According to a thermal average over PBEsol's bands (fitted to HSE06's, with spin-orbit coupling), chalcopyrite zinc germanium phosphide has an electrons' conductivity mass on HSE06's bands of 0.386 mₑ.